DFT results

tetragonal In2ZnTe4 in I-4 by r²SCAN+rVV10 => volume of the unit cell (14 atoms) 467.7 Å³, volume per atom 33.41 Å³
TiWS3Se in P3m1 by optB88-vdW => unit cell volume (6 atoms) 117.2 Å³
orthorhombic FeCrAs2 in Pnnm by r²SCAN => conventional cell volume (8 atoms) 128.5 Å³
antiperovskite TlY3C by PET-OMat-S (machine-learned potential) => conventional cell volume 119.1 Å³, number of atoms in the cell 5
chalcopyrite InCuSe2 in I-42d by PET-OMat-S (machine-learned potential) => unit cell volume (16 atoms) 405.8 Å³
hexagonal SnY2N in P6_3/mmc by r²SCAN => cell volume V 166.4 Å³, number of atoms in the cell 8
rhombohedral Al7N2P3As2 in R3m by GFN1-xTB (tight binding) => unit-cell volume (hexagonal axes) 796.6 Å³, number of atoms in the cell 42
Nb2CAs MAX phase in P63/mmc by GGA-PBEsol => unit cell volume (Z = 2) 112.2 Å³
rhombohedral BiAuRb2Cs3Sb in R3m by HSE => unit cell volume (hexagonal axes) 1084 Å³, number of atoms in the cell 24
trigonal AlInCu2O4 in P-3m1 by r²SCAN => conventional cell volume 94.26 Å³, number of formula units Z 1
tetragonal PbZrSr2O6 in I4/m by GGA-PBE => unit cell volume (Z = 2) 299.0 Å³
monoclinic Mn2SrO4 in P2_1/m by r²SCAN+rVV10 => conventional cell volume (Z = 2) 159.7 Å³, volume per atom 11.41 Å³
monoclinic Ni2MgO3 in C2/m by r²SCAN => unit cell volume (24 atoms) 219.7 Å³, volume per atom 9.154 Å³
rhombohedral Al3Ga4N7 in R3m by PET-OMat-S (machine-learned potential) => conventional cell volume (hexagonal axes, 42 atoms) 385.3 Å³
BaLa3Al8 in P3m1 by r²SCAN => unit cell volume (Z = 1) 278.7 Å³
Ba3PbSn2O9 in P-3m1 by MACE-MPA-0 (machine-learned potential) => volume of the conventional unit cell (15 atoms) 228.6 Å³, volume per atom 15.24 Å³
tetragonal Ti2SiBiTe2 in P-4m2 by BEEF-vdW => cell volume V (6 atoms) 132.0 Å³, volume per atom 22.00 Å³
Hf2CS MAX phase in P63/mmc by PET-MAD-S 1.6 (machine-learned potential) => cell volume V 118.8 Å³, number of formula units Z 2
Co7Nb6 mu phase by r²SCAN => cell volume (hexagonal axes, 39 atoms) 540.6 Å³
Ce3Al in P63/mmc by r²SCAN => volume of the conventional unit cell (8 atoms) 211.4 Å³, volume per atom 26.43 Å³
CaCeV2O8 in I-4m2 by r²SCAN+rVV10 => unit cell volume (24 atoms) 325.7 Å³
trigonal Zr2MnLi4I12 in P-31m by r²SCAN+rVV10 => volume of the unit cell 610.5 Å³, number of formula units Z 1
tetragonal Zn2V6N in P4/mmm by GGA-PBEsol => unit-cell volume 109.0 Å³, number of atoms in the cell 9
cubic Pt63K in Fm-3m by r²SCAN => unit-cell volume 3942 Å³, number of atoms in the cell 256, volume per atom 15.40 Å³